DFT (PBEsol) run on As2 Cr1 Pd3 (space group Ibam) finished: unit cell volume = 363.4 Å³, number of formula units Z = 4
AM05 run on Li1 O4 Sb1 Zn1 (space group I-4) finished: unit cell volume (14 atoms) = 200.4 Å³